Calculated properties

r²SCAN+U run on Bi3FeO7 (space group P21), at T = 300 K finished: frequency below which heat is carried in 100 nm grains (50%) = 42 cm-1, frequency below which heat is carried in 100 nm grains (90%) = 192 cm-1
DFT (r2SCAN) run on MgS (space group R3m), at T = 600 K finished: frequency below which heat is carried in 100 nm grains (50%) = 117 cm-1, frequency below which heat is carried in 100 nm grains (90%) = 216 cm-1
r²SCAN+U run on CoMgO2 (space group P21/m), at T = 300 K finished: frequency below which heat is carried in 100 nm grains (50%) = 130 cm-1, frequency below which heat is carried in 100 nm grains (90%) = 363 cm-1
DFT (r2SCAN) run on FeMnSnTa (space group F-43m), at T = 600 K finished: frequency below which heat is carried in 100 nm grains (50%) = 78 cm-1, frequency below which heat is carried in 100 nm grains (90%) = 135 cm-1